Calculated properties

According to r²SCAN, Gd2TiO5 (space group P21/c, #14) has a bulk-to-shear modulus ratio of 3.06, a longitudinal speed of sound of 5.05 km/s, a transverse elastic wave velocity v_t of 2.41 km/s, an average elastic wave velocity v_m of 2.71 km/s, a T_Debye of 332 K and a minimum phonon thermal conductivity of 0.93 W/m·K.
According to r²SCAN, Sc3Ni6Si2 (space group Im-3m, #229) (remark: metallic, and in good metals electrons carry most of the heat) has a bulk-to-shear modulus ratio of 1.73, a longitudinal speed of sound of 6.60 km/s, a transverse elastic wave velocity v_t of 3.77 km/s, an average elastic wave velocity v_m of 4.19 km/s, a T_Debye of 523 K and a minimum phonon thermal conductivity of 1.4 W/m·K.